With DFT (r2SCAN), we obtain for Nb$_{4}$MnSi$_{3}$ in #140 an average volume of niobium atoms by Bader partitioning of 14.7 Å^3, an average volume of manganese atoms by Bader partitioning of 12.1 Å^3 and an average volume of silicon atoms by Bader partitioning of 17.1 Å^3. With DFT (r2SCAN), we obtain for RhSn$_{4}$S$_{8}$ in #166 an average volume of rhodium atoms by Bader partitioning of 14.9 Å^3, an average volume of tin atoms by Bader partitioning of 16.3 Å^3 and an average volume of sulfur atoms by Bader partitioning of 26.1 Å^3. Calculations on Na$_{4}$PoS in #141 with r2SCAN+rVV10 yield an average volume of sodium atoms by Bader partitioning of 10.9 Å^3, an average volume of polonium atoms by Bader partitioning of 71.9 Å^3 and an average volume of sulfur atoms by Bader partitioning of 51.7 Å^3. With DFT (r2SCAN), we obtain for Sc$_{12}$Co$_{6}$Te in #204 an average volume of scandium atoms by Bader partitioning of 14.0 Å^3, an average volume of cobalt atoms by Bader partitioning of 24.2 Å^3 and an average volume of tellurium atoms by Bader partitioning of 40.1 Å^3. With r2SCAN+U, we obtain for BaFe$_{2}$Nb$_{2}$(PO$_{4}$)$_{6}$ in #146 an average volume of barium atoms by Bader partitioning of 24.9 Å^3, an average volume of iron atoms by Bader partitioning of 7.4 Å^3, an average volume of niobium atoms by Bader partitioning of 8.9 Å^3, an average volume of phosphorus atoms by Bader partitioning of 2.8 Å^3 and an average volume of oxygen atoms by Bader partitioning of 15.9 Å^3. With DFT (r2SCAN), we obtain for Zr$_{2}$Ni$_{2}$Pd$_{2}$InAl in #115 an average volume of zirconium atoms by Bader partitioning of 13.3 Å^3, an average volume of nickel atoms by Bader partitioning of 16.4 Å^3, an average volume of palladium atoms by Bader partitioning of 20.7 Å^3, an average volume of indium atoms by Bader partitioning of 18.1 Å^3 and an average volume of aluminum atoms by Bader partitioning of 9.6 Å^3. Calculations on Mg$_{6}$Ir in #63 with DFT (r2SCAN) yield an average volume of magnesium atoms by Bader partitioning of 10.5 Å^3 and an average volume of iridium atoms by Bader partitioning of 65.5 Å^3. Calculations on Ba$_{4}$Al$_{3}$TiO$_{4}$(PO$_{4}$)$_{4}$F$_{4}$ in #2 with DFT (r2SCAN) yield an average volume of barium atoms by Bader partitioning of 23.0 Å^3, an average volume of aluminum atoms by Bader partitioning of 3.1 Å^3, an average volume of titanium atoms by Bader partitioning of 6.8 Å^3, an average volume of phosphorus atoms by Bader partitioning of 2.7 Å^3, an average volume of oxygen atoms by Bader partitioning of 14.0 Å^3 and an average volume of fluorine atoms by Bader partitioning of 13.2 Å^3. Calculations on Sc$_{5}$CrRu$_{6}$ in #71 with DFT (r2SCAN) yield an average volume of scandium atoms by Bader partitioning of 9.8 Å^3, an average volume of chromium atoms by Bader partitioning of 11.3 Å^3 and an average volume of ruthenium atoms by Bader partitioning of 21.3 Å^3. Calculations on Y$_{5}$ZrP$_{6}$ in #12 with DFT (r2SCAN) yield an average volume of yttrium atoms by Bader partitioning of 14.8 Å^3, an average volume of zirconium atoms by Bader partitioning of 14.2 Å^3 and an average volume of phosphorus atoms by Bader partitioning of 29.3 Å^3. Calculations on Rb4ZrS4 in P42/nmc with r2SCAN+rVV10 yield an average volume of rubidium atoms by Bader partitioning of 30.3 Å^3, an average volume of zirconium atoms by Bader partitioning of 14.5 Å^3 and an average volume of sulfur atoms by Bader partitioning of 42.2 Å^3. With DFT (r2SCAN), we obtain for Sc$_{3}$Ni$_{2}$CuZn$_{3}$ in #189 an average volume of scandium atoms by Bader partitioning of 11.1 Å^3, an average volume of nickel atoms by Bader partitioning of 19.5 Å^3, an average volume of copper atoms by Bader partitioning of 15.9 Å^3 and an average volume of zinc atoms by Bader partitioning of 17.1 Å^3.